{"compound": "wurtzite GaN", "system": "fluorine incorporated on the nitrogen sublattice paired with zinc incorporated on the gallium sublattice", "method": "DFT-HSE06", "remark": "shallow levels aren't counted", "max. stable charge state [e]": 1, "lower limit of the stable charge-state range [e]": -1}
{"compound": "diamond-cubic Ge", "space_group": "Fd3̄m, No. 227", "system": "indium on a lattice site paired with a germanium vacancy", "method": "DFT-HSE06", "remark": "shallow levels aren't counted", "max. stable charge state [e]": 0, "lower limit of the stable charge-state range [e]": -3}
{"compound": "zincblende GaAs", "space_group": "F4̄3m, No. 216", "system": "boron incorporated on the gallium sublattice paired with copper incorporated on the gallium sublattice", "method": "DFT-HSE06", "remark": "shallow levels aren't counted", "max. stable charge state [e]": 0, "lower limit of the stable charge-state range [e]": -2}